Calculations on SrPbZrTiO₆ (Pm) with SevenNet-l3i5 (machine-learned potential) yield a unit cell volume of 140.8 Å³ and a number of atoms in the cell of 10.